Simulation summary

Calculations on cubic PbTiO3 [Pm-3m] with DFT-r2SCAN yield a cell volume V of 61.13 Å³ and a number of atoms in the cell of 5.

Calculations on HfZrCSi [R3m] with DFT-PBEsol yield a cell volume V (hexagonal axes) of 185.9 Å³, a number of atoms in the cell of 12 and a volume per atom of 15.50 Å³.

Calculations on Cu$_{2}$InSi [P2$_{1}$/m] with DFT-r2SCAN yield a cell volume V (8 atoms) of 125.4 Å³.

Calculations on Cu$_{5}$In$_{4}$ [I4/mmm] with DFT-r2SCAN yield a cell volume V of 299.6 Å³ and a number of formula units Z of 2.

With r2SCAN+D4, we obtain for boron monoselenide [R3m] a cell volume V (hexagonal axes, Z = 6) of 196.3 Å³.

Calculations on Rb5KSOTe [P4mm] with mBEEF yield a cell volume V (Z = 1) of 415.6 Å³ and a volume per atom of 46.18 Å³.

With PET-OMat-S (machine-learned potential), we obtain for Cs$_{2}$AuH$_{5}$ [I4mm] a cell volume V of 381.6 Å³, a number of formula units Z of 2 and a volume per atom of 23.85 Å³.

With MACE-MPA-0 (machine-learned potential), we obtain for alpha-quartz silica a cell volume V of 120.3 Å³ and a number of formula units Z of 3.